C₁₀H₈P₃O₆V in C2 | r²SCAN+D3(BJ) | average distance from the P site to its first coordination shell 1.702 angstrom